Formula & Symmetry & System & Method & Remark & Result \\
\hline
Y2Ag2Ga3 & Cmcm & - & r2SCAN meta-GGA & - & Y 4d PDOS at E$_F$ (states/eV/Y atom) 0.92; Ag 4d PDOS at E$_F$ (states/eV/Ag atom) 0.13; Ga 4s PDOS at E$_F$ (states/eV/Ga atom) 0.026; Ga 4p PDOS at E$_F$ (states/eV/Ga atom) 0.64 \\
Sc(0001) on W2C(111) (ζ-Fe2N structure) & - & - & r²SCAN+rVV10 & this method failed its lab check & work of interfacial separation per unit area 3.94 J/m2; work of adhesion (capped at twice the metal surface energy) 3.00 J/m2; equilibrium contact angle 0 ° \\
monoclinic MgZn$_2$TeO$_6$ & #15 & - & r2SCAN meta-GGA & - & hydrostatic pressure coefficient of the energy gap 41.1 meV/GPa; calculated dE_g/d ln V -6.02 eV; calculated slope of the minimum direct gap vs. ln(V/V$_0$) -5.43 eV; bulk modulus −V(∂P/∂V) 147 GPa \\
Ac2CuP2O & C2/m & - & r²SCAN shifted to the HSE06 gap & - & index of refraction along b at a wavelength of 589 nm 3.21; index of refraction at 589 nm approximately perpendicular to the bc-plane 2.97; RI at 589 nm (3° from the c axis) 3.37 \\
tetragonal Ca$_3$SnS$_4$ & #123 & - & HSE06 hybrid DFT & - & ion-clamped dielectric constant 8.40; index of refraction (n) 2.90; birefringence magnitude 0.739; below-bandgap Fresnel reflectance 0.237; optical polarizability 32.0 Å³ per formula unit \\
orthorhombic MoSi & #63 & - & r2SCAN meta-GGA & - & interband ε$_2$ at 3 eV 12; interband ε$_2$ at 5 eV 14 \\
monoclinic GdTaO$_4$ (001)/monoclinic ScAl$_3$N$_4$ (010) [wurtzite (11-20)] interface & - & - & r²SCAN+rVV10 & - & interface separation energy 2.83 J/m2; shortest nearest-neighbour distance across the interface 1.79 angstrom; interface dipole Δ 1.67 eV \\
monoclinic GePoS & #11 & - & HSE06 hybrid DFT & - & mean density of states in a window of roughly ±0.4 eV centred on E$_F$ 0.394 states/eV per atom \\
monoclinic Rb2UI2Br4 & C2/m & - & r²SCAN+U & - & modulus of the iodine nuclear quadrupole coupling e²Qq/h 173 MHz; position of the highest-frequency peak in the iodine NQR spectrum 51.4 MHz; EFG V$_{zz}$ (Br) 6.51 ×10²¹ V/m²; (V$_{xx}$ − V$_{yy}$)/V$_{zz}$ at the Br site 0.08; modulus of the bromine nuclear quadrupole coupling e²Qq/h 48.6 MHz; position of the highest-frequency peak in the bromine NQR spectrum 24.3 MHz \\
delafossite ScCuO$_2$ & #166 & -3.6% strain applied along the [0001] axis & DFT (PBEsol) & - & strain energy per atom 16.11 meV per atom; uniaxial stress (tension positive) -10.97 GPa \\
tetragonal Sc$_5$MgAu$_4$ & #123 & - & r2SCAN meta-GGA & - & shortest Sc–Au distance 2.87 angstrom; shortest Sc–Mg distance 3.10 angstrom \\
tetragonal MnFe$_2$Pt$_2$Ni$_5$ & #123 & - & MACE-MPA-0 (machine-learned potential) & - & atomic volume 12.5 A^3/atom \\
tetragonal Mg$_2$NiIn$_8$ & #123 & - & r2SCAN meta-GGA & - & EFG V$_{zz}$ (Mg) 0.48 ×10²¹ V/m²; (V$_{xx}$ − V$_{yy}$)/V$_{zz}$ at the Mg site 0.00; modulus of the magnesium nuclear quadrupole coupling e²Qq/h 2.29 MHz; position of the highest-frequency peak in the magnesium NQR spectrum 0.687 MHz; EFG V$_{zz}$ (Ni) -0.04 ×10²¹ V/m²; (V$_{xx}$ − V$_{yy}$)/V$_{zz}$ at the Ni site 0.00 \\
HoPdGa & Pnma & - & r2SCAN meta-GGA & metallic, and in good metals electrons carry most of the heat & electronic part of the thermal conductivity at 300 K derived from the electrical resistivity via the W–F law 18 W/m·K; B/G 3.93; P-wave velocity V$_P$ 3.82 km/s; transverse wave speed c$_T$ 1.67 km/s; mean sound velocity v$_m$ 1.88 km/s; Debye temperature 209 K; lower limit of lattice thermal conductivity 0.55 W/m·K \\
monoclinic KHCl$_2$ & #11 & - & BEEF-vdW & - & ΔH$_f$ -1.33 eV/atom \\
Mo4P3 & Pnma & - & r2SCAN meta-GGA & - & bulk resistivity times mean free path along the axis where the product is largest 65.2 ×10⁻¹⁶ Ω m² \\
orthorhombic ScNiSn & #62 & - & DFT-LDA & - & calculated E$_g$ 0.00 eV \\
CoCu2GeAs3 & P4/nmm & - & r²SCAN+rVV10 & - & volumetric mass density 6.98 g/cm3; formation energy with respect to competing phases 207 meV per atom; crystal binding energy relative to isolated atoms 3.75 eV/atom; D(E$_F$) 0.36 per eV per atom \\
monoclinic SrGe$_2$Br$_6$ & #12 & - & optB88-vdW & - & harmonic mean of the directional hole effective masses 1.179 m0 \\
LuTaO4 & Cmc21 & - & SOGGA & - & harmonic mean of the directional hole effective masses 1.852 m0 \\
Pb3Sn3SeSTe4 & P1, #1 & 2 + 2 superlattice & BEEF-vdW & - & atomic volume 33.8 A^3/atom \\
Ba2Pt3Ge5 & Ibam & (010) surface & r2SCAN meta-GGA & - & surface energy per unit area 0.75 J/m2 \\
orthorhombic WO(P$_2$O$_7$) & #62 & - & r²SCAN+rVV10 & - & EFG V$_{zz}$ (W) -14.1 ×10²¹ V/m²; (V$_{xx}$ − V$_{yy}$)/V$_{zz}$ at the W site 0.45 \\
Ruddlesden-Popper BaLa$_2$Fe$_2$O$_7$ & - & - & r²SCAN+U and HSE06 & - & ion-clamped dielectric constant 4.96; ionic contribution to the dielectric constant 29.0; index of refraction (n) 2.23; birefringence magnitude 0.031; below-bandgap Fresnel reflectance 0.144; optical polarizability 21.9 Å³ per formula unit \\